Calculated properties

Sr2Te3O8 in C2/c was studied in r2SCAN shifted to the HSE06 gap, where its optical absorption edge at 1 μm⁻¹ (direct transitions only) equals 5.03 eV, its calculated E_onset − E_g equals 0.00 eV, its optical absorption edge at 10 μm⁻¹ (direct transitions only) equals 5.30 eV, its α at 589 nm (direct transitions only) equals 0.00 per μm and its theoretical maximum power conversion efficiency of a 0.5 μm thick solar cell from direct absorption equals 0.0 %.

a WZr/Al2O3 stack was studied in r2SCAN with HSE06 band edges (remark: a learned potential made the glass; doubtful), where its hole injection barrier equals 4.657 eV.

Mg2CuZn3 in P63/mmc was studied in r2SCAN meta-GGA, where its average QTAIM atomic volume of Mg equals 6.4 Å^3, its average QTAIM atomic volume of Cu equals 20.3 Å^3 and its average QTAIM atomic volume of Zn equals 19.7 Å^3.

La3CrWO6S3 in P6_3/m was studied in r2SCAN meta-GGA, where its effective mass of electrons in the (001) plane equals 28 m_e and its electron effective mass along the c axis equals 4.1 m_e.